With r2SCAN, we obtain for Si2C2H3Cl5 (P-1, #2) a minimum matching area on Si(111) within 2% lattice mismatch of 193 Å² and an epitaxial strain on Si(111) (best simple match) of 13.7 %.